First-principles data

Compound & Symmetry & Theory & Wire-grid extinction ratio at 248 nm [dB] & Wire-grid transmittance at 248 nm [%] \\
\hline
Li2Cu3Ge & R-3m & Meep, on r²SCAN & 17.2 & 42 \\
KHgSb & P63/mmc & Meep, on r²SCAN+rVV10 & 14.4 & 39 \\